Calculated properties

| Compound | Space group | Functional | Result |
|---|---|---|---|
| Ta4CrW3N4 | I4mm | DFT-PBEsol | unit cell volume (Z = 2) 286.1 Å³ |
| Nb3VO8F4 | Pmm2 | DFT-PBEsol | unit cell volume (Z = 1) 231.4 Å³ |
| TlPtSbO6 | P312 | DFT (r2SCAN) | unit cell volume (9 atoms) 113.3 Å³ |
| La2Cm4O11 | P2_1/c | DFT (r2SCAN) | unit cell volume (68 atoms) 1006 Å³ |
| copper aluminum ditelluride (CuAlTe2) | P-4m2 | r2SCAN+D4 | unit cell volume 106.2 Å³; number of atoms in the cell 4 |
| CoNi3Ge2 | P3m1 | DFT-PBEsol | unit cell volume (Z = 2) 136.1 Å³ |
| Ta6PdGa | Pm-3 | PET-OMat-S (machine-learned potential) | unit cell volume (8 atoms) 139.5 Å³ |
| Sr2RuIrSi2 | P-4m2 | DFT (r2SCAN) | unit cell volume (Z = 1) 148.4 Å³ |
| C22H19NOSe | P1 | r2SCAN+D3(BJ) | unit cell volume 439.2 Å³; number of formula units Z 1 |
| MgNi3 | Pm-3m | DFT (r2SCAN) | unit cell volume 46.96 Å³; number of atoms in the cell 4 |
| MoMn3C2 | P-3m1 | DFT (r2SCAN) | unit cell volume (Z = 2) 135.8 Å³ |
| LiWO2 | R-3m | PET-OMAD-S (machine-learned potential) | unit cell volume (hexagonal axes) 107.3 Å³; number of formula units Z 3 |
| Pb2V2O5(SeO3)2 | P-1 | AM05 | unit cell volume (Z = 2) 483.8 Å³ |
| Au5Li | P4/mmm | r2SCAN+rVV10 | unit cell volume 98.50 Å³; number of formula units Z 1; volume per atom 16.42 Å³ |
| La2PdAu3Ga4 | P-4m2 | DFT (r2SCAN) | unit cell volume (10 atoms) 205.2 Å³; volume per atom 20.52 Å³ |
| La3MoO6 | P2_1/m | DFT (r2SCAN) | unit cell volume (Z = 4) 680.8 Å³ |